DFT results

InNbO<sub>4</sub> (indium niobate) (Cmmm, No. 65) / LDA / volume of the unit cell: 145.7 Å³ / number of atoms in the cell: 12
RuAsP (P2/m, No. 10) / HSE06 / volume of the unit cell: 92.15 Å³ / number of atoms in the cell: 6